Simulation summary

When C12H12F3NO3S in P1 is calculated with r2SCAN+rVV10, the a-axis hole effective mass is 1.6 m₀ and the m* of holes at 2° from the normal to (001) is 19 m₀. We ran r²SCAN on AuGa on 4H-SiC(0001) and found that its interface energy is 1.56 J/m^2. When C5H8AgBrN2 in C2/c is calculated with r2SCAN+rVV10, the electron effective mass m_e* at 6° from the (001) normal is 1.0 m₀, the electron effective mass m_e* along the b direction is 4.0 m₀ and the electron effective mass at 6° from the a axis is 4.4 m₀. When 2H-CuYO2 (at 300 K) is calculated with r²SCAN, the ω at 50% κ_ph accumulation is 52 1/cm and the ω at 90% κ_ph accumulation is 137 1/cm. We ran SOGGA on V2H in C222 and found that its density of states within about 0.2 eV of the Fermi energy is 0.651 states/eV per atom, its avg. Fermi velocity v_F is 3.549 10⁵ m/s, its arithmetic mean of the Voigt and Reuss shear moduli is 42.83 GPa, its polycrystalline Young's modulus (Hill) is 120.1 GPa, its direction-averaged ω_p is 5.360 eV and its direction-averaged ρλ is 7.388 10⁻¹⁶ Ω m². When Al2SiO4F2 in Pnma is calculated with r²SCAN, the Fröhlich α (electrons) is 1.88, the polaron binding energy for electrons is 191 meV, the e⁻ polaron eff. mass is 0.66 m₀, the Fröhlich polaron coupling constant for holes is 4.91, the polaronic binding energy of a hole is 526 meV and the average ħω_LO is 99 meV. We ran GGA-PBEsol on Pb3TiCa2O10 in P-1 and found that its theoretical density is 6.918 g/cm3, its mean NN distance is 2.055 Å, its length of lattice vector a is 5.374 Å, its unit cell dimension b is 6.307 Å, its c-axis lattice parameter is 7.543 Å and its average distance between Ti and its 4 nearest neighbours is 1.963 Å. We ran r²SCAN on the (110) face of PdRhNb6 in Pm-3 (terminated by half a layer of Nb over RhPd and, on the other side, terminated by half a layer of Nb over 2 Nb and 2 Nb) and found that its average surface energy is 2.71 J/m^2 and its half the trace of the mean surface stress tensor (tensile positive) is 2.2 N/m. We ran the study of a defect in DD-RSH-CAM (with r2SCAN's lattice and size correction) on the point defect Pd_{i} in α-ZnP2 and found that its donor ionisation energy E_C − E_D calculated with DD-RSH-CAM is 1.56 eV and its min(E_T − E_V, E_C − E_T) for the deepest defect level in DD-RSH-CAM is 0.61 eV. When HfRuSn in P-62m is calculated with r²SCAN (remark: metallic, and in good metals electrons carry most of the heat), the Pugh's ratio B/G is 2.76, the longitudinal wave velocity is 4.61 km/s, the transverse elastic wave velocity v_t is 2.28 km/s, the average sound speed v_avg is 2.56 km/s, the Debye temp. is 288 K and the theoretical minimum κ_L is 0.73 W m⁻¹ K⁻¹. When ordered CuGaSe1.5S0.5 in C2 (gap: HSE06, wavelength: 589, thickness: 500) is calculated with r2SCAN+rVV10, the theoretical E_P at the smallest direct gap is 2.03 eV. We ran r²SCAN on Y2ScIr2 in P4/mbm and found that its DOS at the Fermi level (SOC included) is 0.53 per eV per atom and its spin-orbit-corrected cohesive energy E_coh is 5.79 eV/atom. When GaNa2F5 in Cmcm is calculated with r²SCAN, the E above hull is 32 meV/atom, the cohesive energy is 4.15 eV/atom and the theoretical density is 3.06 g/cm3. When ordered LiScAuIn0.5Al0.5 in P-4m2 is calculated with r²SCAN, the electron occupation of the 3d subshell per scandium atom is 2.0, the band center ε_3d − E_VBM of occupied Sc states is -2.00 eV, the electron occupation of the 5d subshell per gold atom is 9.5, the band center ε_5d − E_VBM of occupied Au states is -5.46 eV, the electron occupation of the 5s subshell per indium atom is 1.2 and the band center ε_5s − E_VBM of occupied In states is -6.21 eV. We ran r²SCAN on Ba5B4O10F2 in C2/c (at 300 K) and found that its lattice thermal conductivity including grain-boundary scattering (100 nm grains) is 0.67 W m⁻¹ K⁻¹ and its isochoric volumetric heat capacity is 1.96 MJ/(m³ K). When GeH3Cl in Cmc21 (at 1.5 GPa) is calculated with HSE06+D3, the lowest optical-branch frequency at the BZ center (negative for an imaginary mode) is 59.42 1/cm. We ran r²SCAN on RuNdAsO in P4/nmm (remark: 4f moments left out) and found that its net spin moment is 0.00 μB per atom. We ran GGA-PBEsol on NaSbTe2 in P4mm and found that its lowest optical-branch frequency at the BZ center (negative for an imaginary mode) is -56.77 1/cm. We ran r2SCAN+U shifted to the HSE06 gap on NaGaUCl6 in P-31c and found that its n_⊥c (λ = 589 nm) is 1.83 and its c-axis refractive index at 589 nm is 1.82. We ran r²SCAN on ordered K1.5Li0.5ZnH4 in P-3m1 and found that its E above hull is 4 meV/atom, its cohesive energy is 2.15 eV/atom and its theoretical density is 2.18 g/cm3. When CdPb3I2Cl6 in C2/m is calculated with r2SCAN+rVV10, the band center ε_5p − E_VBM of occupied I states is -1.24 eV, the electron occupation of the 3p subshell per chlorine atom is 5.5 and the band center ε_3p − E_VBM of occupied Cl states is -2.30 eV. We ran PET-MAD-S 1.6 (machine-learned potential) on ScSeF in P63/mmc and found that its C44 is 59.82 GPa, its Poisson's ratio (Hill) is 0.289, its speed of sound (longitudinal, polycrystalline) is 5.921 km/s, its polycrystalline transverse sound velocity is 3.225 km/s and its Debye temperature Θ_D from the average sound velocity is 425.4 K. We ran r2SCAN+rVV10 on GaCdSbS in R3m and found that its Pugh's ratio B/G is 2.24, its longitudinal wave velocity is 4.21 km/s, its transverse elastic wave velocity v_t is 2.23 km/s, its average sound speed v_avg is 2.49 km/s, its Debye temp. is 248 K and its theoretical minimum κ_L is 0.54 W m⁻¹ K⁻¹. We ran DFT-LDA on ordered Ta0.5Nb0.5Au4 in Cmmm and found that its density of states within about 0.4 eV of the Fermi energy is 0.473 states/eV per atom.